r2SCAN predicts that Sn1 Ti2 [Pnma] has a density of states at the Fermi level of 0.55 per eV per atom.
r2SCAN gives Ca1 O6 Pt1 Rh1 [P-31c] a mean Pt spin moment together with the spin it induces in its surroundings of 0.66 μ_B and a mean Rh spin moment together with the spin it induces in its surroundings of 2.33 μ_B.
r2SCAN gives the N(O)–Cu(i) pair in corundum (alumina) (remark: N_O–Cu_i(+5) may not be converged) a pairing energy for N(O)^3+ + Cu(i)^2+ ⇌ (N(O)-Cu(i))^5+ (positive if bound) of -1.51 eV.
r²SCAN+U+rVV10 shifted to the HSE06 gap gives K2CrCl4 (potassium tetrachlorochromate(II)) [P4/mmm] a RI at 589 nm (polarization ⊥ c) of 1.65 and a refractive index nc at 589 nm of 1.60.
PET-OMat-S (machine-learned potential) gives Ag2 Cd1 Se1 Si1 Te3 [Cm] (-1.2% (100) biaxial strain) an average volume per atom of 30 Å³ per atom.
r²SCAN with HSE06 band edges gives Ba vacancy in Ba2CaPd3O6 [Fmmm] (site 8h at 0 0.23 0) (remark: further charges may be stable) a (2-/1-) level relative to the valence band maximum of 0.57 eV and a (2-/1-) level's depth below the conduction band minimum of 2.50 eV.
r2SCAN gives Al2 N1 Ti6 [I4/mmm] a volumetric mass density of 4.34 g cm⁻³, an energy above the convex hull of competing phases of 45 meV atom⁻¹, an E_coh of 5.14 eV atom⁻¹ and a DOS at the Fermi level of 0.87 per eV per atom.
r2SCAN predicts that Ta6 V1 W1 [I4/mmm] (remark: metallic, and in good metals electrons carry most of the heat) has a K/G of 2.64, a longitudinal wave velocity of 4.40 km/s, a shear wave velocity of 2.21 km/s, a Debye velocity of 2.48 km/s, a ΘD of 285 K and a lower limit of lattice thermal conductivity of 0.73 W/(m·K).